Crystal & Space group & Functional & Result \\
\hline
monoclinic C₇H₄O₃Pb & P2₁/c & r2SCAN+rVV10 & layer electron affinity 2.09 eV; layer thickness between outermost nuclei 9.55 Å; layer spacing in the crystal 9.16 Å; shortest contact between layers 2.52 Å \\
Ca3MgI8 & R-3m & r2SCAN+rVV10 & layer electron affinity 3.01 eV; layer thickness between outermost nuclei 3.61 Å; layer strain when freed 0.0 %; layer spacing in the crystal 6.99 Å; shortest contact between layers 4.23 Å \\
rhombohedral GeSb₂Se₄ & R-3m & r2SCAN+rVV10 & layer electron affinity 4.66 eV; layer thickness between outermost nuclei 10.10 Å; layer strain when freed -0.2 %; layer spacing in the crystal 12.89 Å; shortest contact between layers 3.65 Å \\
monoclinic F₆InIr & C2/m & r2SCAN+rVV10 & layer electron affinity 4.52 eV; layer thickness between outermost nuclei 2.55 Å; layer spacing in the crystal 4.01 Å; shortest contact between layers 2.76 Å \\